Computed values

film of La2SiO5(010) on CaMg2Sb2(0001) by r2SCAN+rVV10 => ideal work of separation 0.944 J m⁻², minimum interfacial distance 1.93 angstrom, interfacial dipole shift -1.18 eV
Zr3GeO8(112) surface [I-42m] by r2SCAN => specific surface energy 1.52 J m⁻²